Simulation summary

r²SCAN run on ZnGaON (P1) finished: ħω_p = 0.43 eV, RMS Fermi velocity = 1.90 ×10⁵ m/s, product of electrical resistivity ρ and carrier mean free path λ = 587 ×10⁻¹⁶ Ω m², ħω_p,min = 0.36 eV, highest plasma frequency ωp in any direction = 0.52 eV, product of resistivity and electron mean free path along the most favourable axis = 377 ×10⁻¹⁶ Ω m²
HSE06 run on InSn4As5 (R3m) finished: calculated bandgap = 0.65 eV
r²SCAN run on Ba2SbO4 (I4/mmm) finished: DOS at the Fermi level = 0.093 per eV per atom
DD-RSH-CAM run on Si2(CN2)N2 (Aea2), point defect Mo_i finished: E_ZPL (electron capture, initial charge +1) = 4.09 eV, lattice reorganization energy λ (e⁻ capture, initial q = +1) = 0.88 eV, average phonon energy for electron capture in charge state +1 = 92 meV, classical barrier for nonradiative electron capture in the +1 charge state = 2.91 eV, emission peak energy for radiative electron capture in charge state +1 = 3.21 eV, luminescence band width at 300 K for capture of an electron by the defect with charge +1 = 0.69 eV
r²SCAN run on LaPtGa2Ge (I4mm), (101) surface, ending in half a plane of La over Ga finished: E_vac − EF = 3.02 eV
r2SCAN+rVV10 with HSE06 band edges run on vertical SnSe/GaS heterostructure of monolayers (remark: this method failed a lab check: barrier for holes) finished: valence-band edge of GaS above that of SnSe = -2.13 eV
r²SCAN run on CaAc2TcO6 (P2_1/c) finished: magnetic moment = 0.00 μ_B/atom
r²SCAN run on Sr2F5 (Ibam), (130) surface finished: E_vac − EF = 6.86 eV
r²SCAN run on Sr2AuZn3 (Fmmm) finished: ε″ (interband, 3 eV) = 3.7, ε″ (interband, 5 eV) = 4.0
r²SCAN run on HfPdAg (Cmcm) finished: magnitude of CQ(Pd) = 117 MHz, highest NQR transition frequency for Pd = 34.5 MHz, main component Vzz of the EFG tensor at Ag = -4.33 ×10²¹ V/m², EFG asymmetry parameter η at the Ag site = 0.22
PBEsol run on HfMo3N2 (P4mm) finished: C33 = 519.0 GPa, C44 = 120.2 GPa, Poisson's ratio from the Hill-averaged bulk and shear moduli = 0.286, longitudinal sound velocity vl (polycrystalline) = 6.648 km s⁻¹, transverse sound velocity vt of the polycrystalline aggregate = 3.641 km s⁻¹, θD from the mean sound velocity = 523.9 K
r2SCAN+rVV10 run on amorphous HfZrLaOx (Hf:Zr:La = 50:28:22) (remark: a learned potential made the glass) finished: ρ = 7.571 g cm⁻³, E = 133.683 GPa, average cation coordination number = 6.553, mean nearest-neighbour bond distance = 2.213 Å, energy of formation ΔEf = -3.738 eV/atom